Calculated properties

La0.9Si0.1O1.55/GaN gate stack by r2SCAN (remark: a learned potential made the glass) → mass density of the insulator 5.859 g/cm3, high-frequency dielectric constant of the insulator 4.003